Computed values

compound; space group; functional; result
AgCd2InSe4; Cm; PBEsol+D3; "unit cell volume 423.5 Å³; number of atoms in the cell 16"
MnRuAs; P-62m; LAK; unit cell volume (9 atoms) 137.6 Å³
ZnSnO2; Imma; optB88-vdW; unit cell volume (Z = 4) 283.0 Å³
LiIrS2; R-3m; PBEsol; "unit cell volume (hexagonal axes) 188.3 Å³; number of formula units Z 3"
Ti2NP; R3m; HSE12; unit cell volume (hexagonal axes, 12 atoms) 142.1 Å³
Sn2WSe4Te2; P3m1; r²SCAN+rVV10; unit cell volume (Z = 1) 238.4 Å³
NiRhPdGa; F-43m; r2SCAN; "unit cell volume 212.1 Å³; number of formula units Z 4"
Ta2WCu; P4/mmm; r2SCAN; "unit cell volume 63.74 Å³; number of atoms in the cell 4"
Fr3CuAg2Bi2; C2/m; HSE06; unit cell volume (16 atoms) 653.0 Å³
RuIr2; Cmcm; MACE-MPA-0 (machine-learned potential); unit cell volume (Z = 4) 170.5 Å³
cotunnite-type SrH2; Pnma; PBE0; "unit cell volume 177.7 Å³; number of atoms in the cell 12"
FeS; P6_3/mmc; vdW-DF2; "unit cell volume (4 atoms) 54.77 Å³; volume per atom 13.69 Å³"
K3Ac3US8; R-3m; r²SCAN+rVV10; "unit cell volume (hexagonal axes) 1431 Å³; number of formula units Z 3"
Ra2Ta2O7; Cmcm; HSE06; "unit cell volume 671.4 Å³; number of atoms in the cell 44"
GaPO4; I-4; LDA; "unit cell volume 159.6 Å³; number of atoms in the cell 12; volume per atom 13.30 Å³"
Bi5AsSb2Se4Te8; Pm; HSE06+D3; "unit cell volume (20 atoms) 628.6 Å³; volume per atom 31.43 Å³"